Calculated properties

Co-Pt-Al compound CoPt<sub>6</sub>Al (P4/mmm) / DFT-r2SCAN / formation energy relative to the convex hull 20 meV/atom / cohesion energy 5.71 eV/atom / electronic density of states at the Fermi level N(E<sub>F</sub>) 0.74 per eV per atom / unrenormalized Sommerfeld coefficient γ<sub>0</sub> 14.00 mJ/(mol K²) / crystal density 17.83 g/cm³ / ΔE<sub>f</sub> with SOC -0.392 eV/atom
Cu<sub>4</sub>NiS<sub>4</sub> (copper nickel sulfide) (I-42m) / DFT-r2SCAN / formation energy relative to the convex hull 35 meV/atom / cohesion energy 3.85 eV/atom / electronic density of states at the Fermi level N(E<sub>F</sub>) 0.60 per eV per atom / unrenormalized Sommerfeld coefficient γ<sub>0</sub> 12.78 mJ/(mol K²) / crystal density 5.02 g/cm³
ordered BaGe<sub>0.5</sub>Si<sub>0.5</sub> (Amm2) / DFT-r2SCAN / formation energy relative to the convex hull 17 meV/atom / cohesion energy 3.76 eV/atom / electronic density of states at the Fermi level N(E<sub>F</sub>) 0.35 per eV per atom / unrenormalized Sommerfeld coefficient γ<sub>0</sub> 1.66 mJ/(mol K²) / crystal density 4.81 g/cm³
Ca5Ge3H (I4/mcm) / DFT-r2SCAN / formation energy relative to the convex hull 0.0 meV/atom / cohesion energy 3.45 eV/atom / electronic density of states at the Fermi level N(E<sub>F</sub>) 0.45 per eV per atom / unrenormalized Sommerfeld coefficient γ<sub>0</sub> 9.63 mJ/(mol K²) / crystal density 3.24 g/cm³
Ce-Co-Ni compound Ce<sub>2</sub>CoNi<sub>2</sub> (C2/m) / DFT-r2SCAN / formation energy relative to the convex hull 63 meV/atom / cohesion energy 4.64 eV/atom / electronic density of states at the Fermi level N(E<sub>F</sub>) 0.82 per eV per atom / unrenormalized Sommerfeld coefficient γ<sub>0</sub> 9.65 mJ/(mol K²) / crystal density 8.80 g/cm³
Ni-Ir-Pt compound Ni<sub>4</sub>IrPt<sub>4</sub> (I4/mmm) / DFT-r2SCAN / formation energy relative to the convex hull 60 meV/atom / cohesion energy 5.44 eV/atom / electronic density of states at the Fermi level N(E<sub>F</sub>) 0.90 per eV per atom / unrenormalized Sommerfeld coefficient γ<sub>0</sub> 19.08 mJ/(mol K²) / crystal density 16.69 g/cm³ / ΔE<sub>f</sub> with SOC -0.055 eV/atom
Sr-Mg-Sn compound Sr<sub>3</sub>Mg<sub>4</sub>Sn<sub>4</sub> (Immm) / DFT-r2SCAN / formation energy relative to the convex hull 0.0 meV/atom / cohesion energy 2.90 eV/atom / electronic density of states at the Fermi level N(E<sub>F</sub>) 0.13 per eV per atom / unrenormalized Sommerfeld coefficient γ<sub>0</sub> 3.4 mJ/(mol K²) / crystal density 4.44 g/cm³ / ΔE<sub>f</sub> with SOC -0.603 eV/atom
Sc3CuAu2Zn3 (P-62m) / DFT-r2SCAN / formation energy relative to the convex hull 0.0 meV/atom / cohesion energy 3.60 eV/atom / electronic density of states at the Fermi level N(E<sub>F</sub>) 0.57 per eV per atom / unrenormalized Sommerfeld coefficient γ<sub>0</sub> 12.06 mJ/(mol K²) / crystal density 8.36 g/cm³ / ΔE<sub>f</sub> with SOC -0.603 eV/atom
V<sub>2</sub>CrSe<sub>2</sub>S<sub>4</sub> (Pc) / r²SCAN+rVV10 / formation energy relative to the convex hull 119 meV/atom / cohesion energy 4.33 eV/atom / electronic density of states at the Fermi level N(E<sub>F</sub>) 0.23 per eV per atom / unrenormalized Sommerfeld coefficient γ<sub>0</sub> 4.86 mJ/(mol K²) / crystal density 4.44 g/cm³
Cu<sub>2</sub>AsSeS<sub>2</sub> (Cmc2<sub>1</sub>) / DFT-r2SCAN / formation energy relative to the convex hull 78 meV/atom / cohesion energy 3.38 eV/atom / electronic density of states at the Fermi level N(E<sub>F</sub>) 0.56 per eV per atom / unrenormalized Sommerfeld coefficient γ<sub>0</sub> 7.92 mJ/(mol K²) / crystal density 4.68 g/cm³
ScCoGe (scandium cobalt germanide) (P-62m) / DFT-r2SCAN / formation energy relative to the convex hull 21 meV/atom / electronic density of states at the Fermi level N(E<sub>F</sub>) 0.26 per eV per atom / unrenormalized Sommerfeld coefficient γ<sub>0</sub> 1.86 mJ/(mol K²) / crystal density 6.26 g/cm³
Fe-Al compound Fe<sub>7</sub>Al (I4/mmm) / DFT-r2SCAN / formation energy relative to the convex hull 5 meV/atom / cohesion energy 4.63 eV/atom / electronic density of states at the Fermi level N(E<sub>F</sub>) 0.45 per eV per atom / unrenormalized Sommerfeld coefficient γ<sub>0</sub> 8.40 mJ/(mol K²) / crystal density 7.31 g/cm³